{"compound": "tetragonal Mn2PdNi", "space_group": "P4/mmm", "method": "DFT-PBEsol", "unit cell volume (4 atoms) [Å³]": 52.38, "volume per atom [Å³]": 13.10}
{"compound": "orthorhombic ordered Hg0.8Cd0.2Se0.8Te0.2", "space_group": "Imm2", "method": "r²SCAN+rVV10", "unit cell volume [Å³]": 600.5, "number of atoms in the cell": 20}
{"compound": "hexagonal NaBeAs", "space_group": "P6_3/mmc", "method": "r²SCAN+rVV10", "unit cell volume (Z = 2) [Å³]": 109.9, "volume per atom [Å³]": 18.32}
{"compound": "tetragonal Li4PuO5", "space_group": "I4/m", "method": "r²SCAN+U", "unit cell volume (20 atoms) [Å³]": 194.8}
{"compound": "Sr2CuO2Br2", "space_group": "I4/mmm", "method": "PBE0", "unit cell volume (Z = 2) [Å³]": 298.3}
{"compound": "trigonal Ge2Ga2Se5", "space_group": "P-3m1", "method": "r²SCAN+rVV10", "unit cell volume [Å³]": 196.5, "number of atoms in the cell": 9, "volume per atom [Å³]": 21.83}
{"compound": "cubic MgRhAgIn", "space_group": "F-43m", "method": "DFT (r2SCAN)", "unit cell volume [Å³]": 271.4, "number of atoms in the cell": 16}
{"compound": "tetragonal Cu2AsSe4", "space_group": "P-42m", "method": "DFT (r2SCAN)", "unit cell volume [Å³]": 158.8, "number of formula units Z": 1}